| formula | space group | case | theory | remark | result | lab value |
|---|---|---|---|---|---|---|
| trigonal Te4As3PI4 | P3m1 | - | PET-OMat-S+D3(BJ) (machine-learned potential) | - | softest optical mode frequency at q = 0 (negative if unstable) 50.99 cm-1 | - |
| tetragonal ordered Ga0.4Al0.6Sb | I-4m2 | - | DFT (PBEsol) | - | softest optical mode frequency at q = 0 (negative if unstable) 46.52 cm-1 | - |
| tetragonal Ag2CdGeTe4 | I-42m | - | DFT-LDA | - | softest optical mode frequency at q = 0 (negative if unstable) 20.72 cm-1 | - |
| MoNi | Pmma | +6.75% shear strain between [001] and [100] | r2SCAN meta-GGA | - | softest optical mode frequency at q = 0 (negative if unstable) 58.45 cm-1 | - |
| C2HgN2Se2 | P21/c | - | DFT-LDA | - | softest optical mode frequency at q = 0 (negative if unstable) -35.03 cm-1 | - |
| triclinic SrAg2SiS3Se | P1 | in the BaAg2SiS3Se lattice | DFT (PBEsol) | - | softest optical mode frequency at q = 0 (negative if unstable) 34.63 cm-1 | - |
| tetragonal SrLiSF | P4/nmm | - | r2SCAN meta-GGA | - | softest optical mode frequency at q = 0 (negative if unstable) 106.9 cm-1; mean electronic dielectric constant ε∞ 3.494; isotropically averaged refractive index n(λ → ∞) 1.869; birefringence (ne − no) -0.080 | - |
| 1T-niobium(IV) telluride | P-3m1 | -0.5% axial strain in the [1-100] direction | rVV10 | - | softest optical mode frequency at q = 0 (negative if unstable) 103.4 cm-1 | - |
| CsLuCdBr6 | P312 | - | r2SCAN meta-GGA | - | softest optical mode frequency at q = 0 (negative if unstable) 33.70 cm-1 | - |
| monoclinic BaSrPb4As4 | P2/m | - | r2SCAN+rVV10 | - | softest optical mode frequency at q = 0 (negative if unstable) 44.03 cm-1 | - |
| monoclinic Nb4Pt | C2/m | - | r2SCAN meta-GGA | - | softest optical mode frequency at q = 0 (negative if unstable) 77.20 cm-1 | - |
| LiNbO3-type magnesium titanium trioxide | R3c | - | r2SCAN meta-GGA | - | softest optical mode frequency at q = 0 (negative if unstable) 250.0 cm-1; mean κ_lat (T = 300 K) 12.62 W m-1 K-1; κph(300 K) perpendicular to the c axis 12.67 W m-1 K-1; lattice thermal conductivity in the c direction at room temperature 12.52 W m-1 K-1; average lattice thermal conductivity of the isotopically pure crystal at room temperature 12.77 W m-1 K-1 | MgTiO3 (R-3): thermal conductivity 6.7 W/(m K) (ceramic, 298 K, 1.7% porosity), thermal conductivity 7.53 W/(m K) (commercial dielectric ceramic grade) |
| orthorhombic Ti2Cr | Cmcm | +2.4% axial strain in the [010] direction | DFT (PBEsol) | - | softest optical mode frequency at q = 0 (negative if unstable) 117.1 cm-1 | - |
| fluorite-type iron disilicide | - | - | DFT-LDA | - | softest optical mode frequency at q = 0 (negative if unstable) 321.7 cm-1 | - |
| orthorhombic AlBNAs | Pmm2 | - | HSE06 hybrid DFT | - | softest optical mode frequency at q = 0 (negative if unstable) 190.9 cm-1 | - |
| tetragonal CoIn2 | I4/mcm | - | r2SCAN meta-GGA | doubtful | softest optical mode frequency at q = 0 (negative if unstable) 25.62 cm-1 | - |
| TaMo5 | Cmmm | at 10 GPa | DFT (PBEsol) | - | softest optical mode frequency at q = 0 (negative if unstable) 171.1 cm-1 | - |
| trigonal La3Sb2Se | P-3m1 | - | DFT (PBEsol) | - | softest optical mode frequency at q = 0 (negative if unstable) 73.76 cm-1; basal-plane ρe-ph at room temperature 31.24 μΩ cm; e-ph resistivity at room temperature (I ∥ c) 41.00 μΩ cm; electron-phonon coupling strength λ 0.236; mean free path of electrons at room temperature 8.847 nm | - |
| tetragonal MgCd4S3Te2 | I-4m2 | - | DFT (PBEsol) | - | softest optical mode frequency at q = 0 (negative if unstable) 30.51 cm-1 | - |
| trigonal Nb2WTiC4 | P3m1 | - | DFT (PBEsol) | - | softest optical mode frequency at q = 0 (negative if unstable) 46.84 cm-1 | - |
| trigonal SnGeSi4 | P3m1 | -0.8% axial strain in the [0001] direction | DFT (PBEsol) | - | softest optical mode frequency at q = 0 (negative if unstable) 38.45 cm-1 | - |
| trigonal ZrWPtS6 | P3m1 | - | rVV10 | - | softest optical mode frequency at q = 0 (negative if unstable) 25.87 cm-1 | - |
| trigonal SrMg2H6 | P-31m | ε_biax = -1.5% in the (11-20) plane | DFT (PBEsol) | - | softest optical mode frequency at q = 0 (negative if unstable) -29.04 cm-1 | - |
| TlCdRhI6 | P312 | - | PET-MAD-S 1.6 (machine-learned potential) | - | softest optical mode frequency at q = 0 (negative if unstable) 11.61 cm-1 | - |
| trigonal ditantalum silicide | P-3m1 | ε_biax = -3% in the (10-10) plane | MACE-MPA-0 (machine-learned potential) | - | softest optical mode frequency at q = 0 (negative if unstable) 102.5 cm-1 | - |
| orthorhombic W3RhAl4 | Cmmm | - | PET-OMat-S (machine-learned potential) | - | softest optical mode frequency at q = 0 (negative if unstable) 59.85 cm-1 | - |
| half-Heusler HfRhBi | - | - | N12 | - | softest optical mode frequency at q = 0 (negative if unstable) 139.8 cm-1 | - |
| tetragonal ordered Zr2Al0.5Ga0.5 | I422 | - | PET-OMAD-S (machine-learned potential) | - | softest optical mode frequency at q = 0 (negative if unstable) 88.26 cm-1 | - |
| rhombohedral InGa3AlN5 | R3m | ε_biax = +1.6% in the (0001) plane | PET-OMat-S (machine-learned potential) | - | softest optical mode frequency at q = 0 (negative if unstable) 72.51 cm-1 | - |
| Ni4Ag | R-3m | on the lattice of Pd4Ag | PET-OMat-S (machine-learned potential) | - | softest optical mode frequency at q = 0 (negative if unstable) -41.24 cm-1 | - |
| orthorhombic Hf2N2Se | Immm | - | DFT (PBEsol) | - | softest optical mode frequency at q = 0 (negative if unstable) 46.41 cm-1; mean electronic dielectric constant ε∞ 8.307; isotropically averaged refractive index n(λ → ∞) 2.882 | - |
| orthorhombic Ba2ZnO3 | Pnma | - | MACE-MPA-0+D3(BJ) (machine-learned potential) | - | softest optical mode frequency at q = 0 (negative if unstable) 47.36 cm-1 | - |